Calculated properties

At the HSE06 level, NH4FeBP2O8(OH) (P2_1/c) shows a calculated band gap of 4.17 eV.

At the HSEsol level, ZnIn3SbTe4 (P1) shows a calculated band gap of 1.37 eV.